DFT results

According to G0W0 from r²SCAN, MnO2 (space group I4/m) (start: r²SCAN) has a fundamental gap from single-shot GW on top of r²SCAN of 2.21 eV, a minimum spin-conserving direct band gap (r2SCAN+G0W0) of 2.37 eV, an exchange splitting of the conduction band minimum from G0W0 on top of r2SCAN of 0.00 eV and a valence band edge spin splitting (G0W0 on r2SCAN) of 0.00 eV. Measurements on it find a band gap of 1.3 eV (α).